{"compound": "YSi₃", "space_group": "R-3m", "system": "(0001) surface plane", "method": "r2SCAN+rVV10", "vacuum work function [eV]": 4.63}
{"compound": "Ta₄CP₂", "space_group": "P-62m", "method": "DFT (r2SCAN)", "main component Vzz of the EFG tensor at C [×10²¹ V/m²]": 0.23, "ηQ(C)": 0.97}